DFT results

r2SCAN meta-GGA gives monoclinic Cr2PdAu6 (No. 12) a ΔE_hull of 0.0 meV/atom, a cohesive energy of the solid of 3.63 eV atom⁻¹, a Fermi-level density of states of 0.31 per eV per atom, a bare Sommerfeld coefficient of 6.48 mJ/(mol K²), a mass density of 15.4 g/cm³ and a heat of formation with spin-orbit effects included of -0.127 eV atom⁻¹.

r2SCAN meta-GGA gives ScTa2O6 (P321) a ΔE_hull of 101 meV/atom, a cohesive energy of the solid of 7.29 eV atom⁻¹, a Fermi-level density of states of 0.33 per eV per atom, a bare Sommerfeld coefficient of 7.02 mJ/(mol K²), a mass density of 8.05 g/cm³ and a heat of formation with spin-orbit effects included of -3.183 eV atom⁻¹.

r2SCAN meta-GGA predicts that triclinic Cr19S30 (No. 2) has a ΔE_hull of 31 meV/atom, a cohesive energy of the solid of 4.14 eV atom⁻¹, a Fermi-level density of states of 0.28 per eV per atom, a bare Sommerfeld coefficient of 32.3 mJ/(mol K²) and a mass density of 3.73 g/cm³.

PBEsol+DMFT gives Pt5NiGeSi2 (Amm2) a Sommerfeld coefficient γ of 5.265 mJ/(mol K²).